First-principles data

| crystal | symmetry | functional | result |
|---|---|---|---|
| orthorhombic HgNiF2 | No. 43 | HSE06 | sizes of the largest moments within atomic spheres (Ni) 1.70 μB |
| rhombohedral NiZr3S6 | No. 148 | HSE06 | sizes of the largest moments within atomic spheres (Ni) 0.98 μB |
| InGaUBr6 | P-31c | HSE06 | sizes of the largest moments within atomic spheres (U) 1.95 μB |
| trigonal PbAlOsO6 | No. 149 | HSE06 | sizes of the largest moments within atomic spheres (Os) 0.48 μB |